{"compound": "tetragonal MnMoSc2", "space_group": "P4mm", "method": "r2SCAN", "energy above the convex hull [meV per atom]": 162, "cohesion energy [eV per atom]": 4.12, "DOS(EF) [per eV per atom]": 0.97, "band value of the electronic specific heat coefficient [mJ/(mol K²)]": 9.12, "theoretical density [g cm⁻³]": 5.16}
{"compound": "monoclinic Al4PdRh", "space_group": "C2/m", "method": "r2SCAN", "energy above the convex hull [meV per atom]": 73, "cohesion energy [eV per atom]": 4.71, "DOS(EF) [per eV per atom]": 0.16, "band value of the electronic specific heat coefficient [mJ/(mol K²)]": 2.34, "theoretical density [g cm⁻³]": 6.13}
{"compound": "rhombohedral Ba4NbO12Ru3", "space_group": "R-3m", "method": "r2SCAN", "energy above the convex hull [meV per atom]": 0.0, "cohesion energy [eV per atom]": 5.76, "DOS(EF) [per eV per atom]": 0.26, "band value of the electronic specific heat coefficient [mJ/(mol K²)]": 12.2, "theoretical density [g cm⁻³]": 6.87}
{"compound": "Ca3RhZn2", "space_group": "Pnma", "method": "r2SCAN", "energy above the convex hull [meV per atom]": 0.0, "cohesion energy [eV per atom]": 2.82, "DOS(EF) [per eV per atom]": 0.52, "band value of the electronic specific heat coefficient [mJ/(mol K²)]": 7.26, "theoretical density [g cm⁻³]": 3.85}
{"compound": "rhombohedral Au4BaCaSn2", "space_group": "R-3m", "method": "r2SCAN", "energy above the convex hull [meV per atom]": 110, "cohesion energy [eV per atom]": 3.62, "DOS(EF) [per eV per atom]": 0.43, "band value of the electronic specific heat coefficient [mJ/(mol K²)]": 8.08, "theoretical density [g cm⁻³]": 10.15, "ΔHf (incl. SOC) [eV per atom]": -0.562}
{"compound": "hexagonal AgPbSm", "space_group": "P63mc", "method": "r2SCAN", "remark": "4f levels left out", "energy above the convex hull [meV per atom]": 0.0, "DOS(EF) [per eV per atom]": 0.13, "band value of the electronic specific heat coefficient [mJ/(mol K²)]": 0.90, "theoretical density [g cm⁻³]": 10.07, "ΔHf (incl. SOC) [eV per atom]": -0.568}
{"compound": "tetragonal CuPt6Sc", "space_group": "P4/mmm", "method": "r2SCAN", "energy above the convex hull [meV per atom]": 10, "cohesion energy [eV per atom]": 5.87, "DOS(EF) [per eV per atom]": 0.95, "band value of the electronic specific heat coefficient [mJ/(mol K²)]": 17.92, "theoretical density [g cm⁻³]": 17.58, "ΔHf (incl. SOC) [eV per atom]": -0.593}
{"compound": "rhombohedral BaN4Na3O12", "space_group": "R32", "method": "r2SCAN", "energy above the convex hull [meV per atom]": 72, "cohesion energy [eV per atom]": 3.98, "DOS(EF) [per eV per atom]": 0.27, "band value of the electronic specific heat coefficient [mJ/(mol K²)]": 12.6, "theoretical density [g cm⁻³]": 2.78}
{"compound": "tetragonal AsCa2Ge3Ir4", "space_group": "P-4m2", "method": "r2SCAN", "energy above the convex hull [meV per atom]": 49, "cohesion energy [eV per atom]": 5.40, "DOS(EF) [per eV per atom]": 0.41, "band value of the electronic specific heat coefficient [mJ/(mol K²)]": 9.7, "theoretical density [g cm⁻³]": 10.52, "ΔHf (incl. SOC) [eV per atom]": -0.669}
{"compound": "orthorhombic Pd3Ru3Ta2", "space_group": "Pmmm", "method": "r2SCAN", "energy above the convex hull [meV per atom]": 52, "cohesion energy [eV per atom]": 6.21, "DOS(EF) [per eV per atom]": 0.61, "band value of the electronic specific heat coefficient [mJ/(mol K²)]": 11.52, "theoretical density [g cm⁻³]": 13.84, "ΔHf (incl. SOC) [eV per atom]": -0.324}
{"compound": "Sc3Te", "space_group": "Cmcm", "method": "r2SCAN", "energy above the convex hull [meV per atom]": 20, "cohesion energy [eV per atom]": 4.27, "DOS(EF) [per eV per atom]": 0.73, "band value of the electronic specific heat coefficient [mJ/(mol K²)]": 6.88, "theoretical density [g cm⁻³]": 4.59, "ΔHf (incl. SOC) [eV per atom]": -0.672}
{"compound": "CaGeSi", "space_group": "C2/m", "method": "r2SCAN", "energy above the convex hull [meV per atom]": 15, "cohesion energy [eV per atom]": 4.03, "DOS(EF) [per eV per atom]": 0.18, "band value of the electronic specific heat coefficient [mJ/(mol K²)]": 1.23, "theoretical density [g cm⁻³]": 3.37}
{"compound": "tetragonal GaPtRhSc", "space_group": "I-4m2", "method": "r2SCAN", "energy above the convex hull [meV per atom]": 31, "cohesion energy [eV per atom]": 5.54, "DOS(EF) [per eV per atom]": 0.24, "band value of the electronic specific heat coefficient [mJ/(mol K²)]": 2.24, "theoretical density [g cm⁻³]": 11.16, "ΔHf (incl. SOC) [eV per atom]": -1.031}
{"compound": "La2Ir4PdGe3", "space_group": "P-4m2", "method": "r2SCAN", "energy above the convex hull [meV per atom]": 54, "cohesion energy [eV per atom]": 5.97, "DOS(EF) [per eV per atom]": 0.42, "band value of the electronic specific heat coefficient [mJ/(mol K²)]": 10.0, "theoretical density [g cm⁻³]": 12.11, "ΔHf (incl. SOC) [eV per atom]": -0.751}
{"compound": "DyPt4In4", "space_group": "P63/mmc", "method": "r2SCAN", "remark": "4f levels left out", "energy above the convex hull [meV per atom]": 0.0, "DOS(EF) [per eV per atom]": 0.36, "band value of the electronic specific heat coefficient [mJ/(mol K²)]": 7.74, "theoretical density [g cm⁻³]": 12.88, "ΔHf (incl. SOC) [eV per atom]": -0.809}
{"compound": "tetragonal Ba2CuIO6", "space_group": "I4/mmm", "method": "r2SCAN", "energy above the convex hull [meV per atom]": 62, "cohesion energy [eV per atom]": 4.31, "DOS(EF) [per eV per atom]": 0.13, "band value of the electronic specific heat coefficient [mJ/(mol K²)]": 3.0, "theoretical density [g cm⁻³]": 6.72, "ΔHf (incl. SOC) [eV per atom]": -1.670}